Calculated properties

Crystal, Symmetry, Case, Method, Remark, Result
chalcopyrite MgGeSb₂, -, "vacancy on the magnesium sublattice, optimal growth conditions for forming the defect", r2SCAN+rVV10 with HSE06 band edges, further charges may be stable, formation energy with Fermi level at valence band top (charge 0) 1.48 eV; formation energy with Fermi level at valence band top (charge -1) 1.73 eV; formation energy with Fermi level at valence band top (charge -2) 1.91 eV
Cs₂B₁₂I₁₂, R3̄, -, DFT (r2SCAN), -, net magnetic moment 0.00 μB/atom
TaGe2, Fddd, -, HSEsol, -, lowest optical phonon at the zone centre (negative if imaginary) 107.7 cm⁻¹
C₁₄H₁₅FeNO₂, P2₁, -, r2SCAN+rVV10 shifted to the HSE06 gap, -, onset of direct absorption at 1 per μm 4.62 eV; computed onset above band gap 0.02 eV; onset of direct absorption at 10 per μm 4.71 eV; direct absorption at 589 nm 0.00 per μm; efficiency of an ideal solar cell 0.5 μm thick by direct absorption 0.0 %